First-principles data

* ZrGe2O6 (#136): r²SCAN+rVV10 shear modulus 121 GPa, Young's modulus 311 GPa
* Cs2In3 (#139): r2SCAN shear modulus 12 GPa, Young's modulus 29 GPa